DFT results

Q: What does PBEsol give for alpha-sodium aluminate in R3̄m?
A: The volume of the conventional unit cell (hexagonal axes, Z = 3) is 113.7 Å³.

Task: estimate the PBE+U result for EuH2 in Fm-3m.
Answer: unit cell volume 192.0 Å³ and number of formula units Z 4

Q: What does r²SCAN give for InCu₄Zr in F4̄3m?
A: The unit cell volume (24 atoms) is 348.7 Å³ and the volume per atom is 14.53 Å³.

Q: What does HSE06 give for IrNaCs₂Cl₆ in Fm3̄m?
A: The cell volume V is 1123 Å³, the number of formula units Z is 4 and the volume per atom is 28.07 Å³.

Task: estimate the PBEsol result for CdAg in I41/amd.
Answer: unit-cell volume 144.7 Å³ and number of atoms in the cell 8

Task: estimate the PBEsol result for AlY₃N₄ in P3m1.
Answer: unit cell volume (Z = 1) 126.7 Å³

Q: What does r2SCAN+rVV10 give for IrN₂O₇ in P1?
A: The unit-cell volume is 1034 Å³ and the number of formula units Z is 8.

Task: estimate the SevenNet-0 (machine-learned potential) result for La2Al2Pb3Ge in P3m1.
Answer: unit cell volume 228.4 Å³, number of formula units Z 1 and volume per atom 28.55 Å³

Task: estimate the HSE06 result for TcTe₂O₆ in I4cm.
Answer: unit cell volume 541.1 Å³, number of formula units Z 4 and volume per atom 15.03 Å³

Task: estimate the r²SCAN result for Ga₅P₂As₃ in Imm2.
Answer: conventional cell volume 433.9 Å³ and number of formula units Z 2

Q: What does PBE give for cubic aluminum fluoride?
A: The unit cell volume is 48.56 Å³, the number of atoms in the cell is 4 and the volume per atom is 12.14 Å³.

Task: estimate the r2SCAN+rVV10+SOC result for ordered ZnTe₀.₅Se₀.₅ in P4mm.
Answer: volume of the conventional unit cell (4 atoms) 99.28 Å³ and volume per atom 24.82 Å³

Task: estimate the r²SCAN result for TiScN₂ in R3̄m.
Answer: unit-cell volume (hexagonal axes, Z = 3) 123.6 Å³

Task: estimate the HSE06 result for VGa₂O₄ in P4₁22.
Answer: volume of the conventional unit cell (28 atoms) 290.6 Å³ and volume per atom 10.38 Å³

Task: estimate the r2SCAN+rVV10 result for MgAl2Po4 in I-4.
Answer: volume of the unit cell 488.5 Å³, number of atoms in the cell 14 and volume per atom 34.89 Å³

Q: What does PBEsol give for BaMoO4 in I41/amd?
A: The volume of the unit cell is 449.6 Å³, the number of formula units Z is 4 and the volume per atom is 18.73 Å³.

Task: estimate the PBE result for Ag₃Au in P6₃/mmc.
Answer: volume of the conventional unit cell (8 atoms) 141.9 Å³ and volume per atom 17.74 Å³

Q: What does r2SCAN+rVV10 give for CrMoNi8 in P4/m?
A: The cell volume (Z = 1) is 108.1 Å³.

Task: estimate the BEEF-vdW result for tetragonal dimanganese boride.
Answer: cell volume 108.4 Å³ and number of atoms in the cell 12

Task: estimate the r2SCAN+D4 result for AgPaSe3 in R-3.
Answer: unit cell volume (hexagonal axes) 810.6 Å³ and number of formula units Z 6

Q: What does BEEF-vdW give for CaNb2Pt2 in Fmmm?
A: The unit cell volume is 419.8 Å³ and the number of formula units Z is 4.

Q: What does LDA give for SnGaIrEu in C2/m?
A: The unit-cell volume (16 atoms) is 322.7 Å³ and the volume per atom is 20.17 Å³.

Task: estimate the PBE result for rock-salt PbTe in Fm-3m.
Answer: unit cell volume 281.7 Å³ and number of formula units Z 4

Task: estimate the PBEsol result for Pt₃RuCsP₂ in P4/nmm.
Answer: conventional cell volume 279.2 Å³ and number of formula units Z 2

Q: What does PBEsol give for InAlAsBi in R3m?
A: The unit cell volume (hexagonal axes, Z = 3) is 358.5 Å³.

Task: estimate the PET-OMAD-S (machine-learned potential) result for Hf2NbAlC4 in Pmmm.
Answer: unit cell volume 91.43 Å³, number of atoms in the cell 8 and volume per atom 11.43 Å³

Q: What does r2SCAN+rVV10 give for La2SbCl2 in P-3m1?
A: The unit cell volume is 150.8 Å³ and the number of formula units Z is 1.

Q: What does r2SCAN+rVV10 give for Ta₃RhSc₂O₆F₁₂ in P3̄?
A: The unit cell volume is 326.6 Å³ and the number of formula units Z is 1.

Task: estimate the SevenNet-0+D3(BJ) (machine-learned potential) result for rutile germanium dioxide in P4₂/mnm.
Answer: volume of the unit cell (Z = 2) 57.45 Å³ and volume per atom 9.576 Å³

Task: estimate the PET-MAD-S 1.6 (machine-learned potential) result for Al₉SrBa₄ in R3m.
Answer: cell volume (hexagonal axes) 1146 Å³ and number of atoms in the cell 42

Q: What does r2SCAN+rVV10 give for PdCuBa₂O₄ in P2₁/m?
A: The unit-cell volume (16 atoms) is 266.4 Å³.

Task: estimate the r²SCAN result for beryllium carbonate in I4̄.
Answer: cell volume (Z = 8) 463.6 Å³